First-principles data

With GGA-PBEsol, we obtain for Be5Cu (space group F-43m) a volume of the conventional unit cell of 201.1 Å³, a number of atoms in the cell of 24 and a volume per atom of 8.380 Å³.

With GGA-PBEsol, we obtain for InGaO3 (space group R3m) a volume of the conventional unit cell (hexagonal axes, 15 atoms) of 173.7 Å³ and a volume per atom of 11.58 Å³.

Calculations on CaZrCo10 (space group P6/mmm) with rev-vdW-DF2 yield a volume of the conventional unit cell of 155.9 Å³ and a number of atoms in the cell of 12.

With r²SCAN, we obtain for PbTiS3 (space group Pnma) a volume of the conventional unit cell (Z = 4) of 442.0 Å³ and a volume per atom of 22.10 Å³.

With GGA-PBE, we obtain for La2FeAlO6 (space group P4/mmm) a volume of the conventional unit cell (Z = 1) of 112.9 Å³.

Calculations on Fe2CoNi3 (space group P-3m1) with r²SCAN yield a volume of the conventional unit cell (6 atoms) of 65.92 Å³ and a volume per atom of 10.99 Å³.

With HSE, we obtain for Eu2Zn3In (space group Cm) a volume of the conventional unit cell of 301.4 Å³ and a number of formula units Z of 2.

With GGA-PBEsol, we obtain for PdAu (space group Imma) a volume of the conventional unit cell (16 atoms) of 254.4 Å³.